1. HfB12 [Fm-3m]: PBEsol density of states N(E) averaged over approximately EF ± 0.4 eV 0.102 states/eV per atom
2. ZnSnF6 [R-3], electrons: HSE06 + spin-orbit coupling Seebeck coefficient at 900 K and a carrier concentration of 1e+18 cm⁻³ -557 μV/K, Seebeck coefficient at 900 K and a carrier concentration of 1e+19 cm⁻³ -360 μV/K, Seebeck coefficient at 900 K and a carrier concentration of 1e+20 cm⁻³ -174 μV/K
3. Tm2Cr2C3 [C2/m]: r2SCAN (remark: metallic, and in good metals electrons carry most of the heat) ratio of bulk modulus to shear modulus 1.92, longitudinal sound velocity 5.62 km/s, shear-wave speed cs 3.12 km/s, Debye-averaged speed of sound 3.47 km/s, Debye temperature θD 440 K, κL,min 1.2 W/mK
4. CuIn2Bi2 [#15], neutral In_Bi defect, 30-atom cell: r2SCAN density of states N(E) averaged over approximately EF ± 0.4 eV 0.399 states/eV per atom
5. amorphous Se38Te35Sb27: r2SCAN+rVV10 (remark: a learned potential made the glass; its conductivities tend to be high) Cahill–Pohl κ_min at 300 K 0.25 W/mK, high-temperature minimum thermal conductivity (Cahill model) 0.25 W/mK, longitudinal sound velocity vl 2.26 km/s, transverse sound velocity 1.21 km/s
6. ThMg2Si2 [#123]: r2SCAN net spin moment 0.00 μB per atom
7. CoNi5 [P-6m2]: r2SCAN mean Bader atomic volume of cobalt 10.3 Å^3, mean Bader atomic volume of nickel 10.6 Å^3
8. Sr4Ru2O9 [P321]: r2SCAN hole mass parallel to the c-axis 25 m₀